First-principles data

According to r2SCAN, Fe3 W1 [P6₃/mmc] (NSP calculation) has a density of 12.85 g cm⁻³, a cohesive energy per atom of 4.99 eV/atom and a DOS(EF) of 1.536 per eV per atom. At the r2SCAN level, Nd1 Ta2 Zr3 [P4/nmm] shows a density of 9.26 g cm⁻³, an E_hull (compound itself excluded from the hull) of 105 meV atom⁻¹ and a DOS(EF) of 1.34 per eV per atom.